First-principles data

Q: What does r2SCAN+rVV10 give for YInGa2Br6 [R3, no. 146]?
A: The average Bader volume of Y is 15.0 Å³, the average Bader volume of In is 31.8 Å³, the average Bader volume of Ga is 24.8 Å³ and the average Bader volume of Br is 40.3 Å³.

Task: estimate the r²SCAN result for K3NaBe2H8 [P-3m1, no. 164].
Answer: average Bader volume of K 21.2 Å³, average Bader volume of Na 9.4 Å³, average Bader volume of Be 2.2 Å³ and average Bader volume of H 14.1 Å³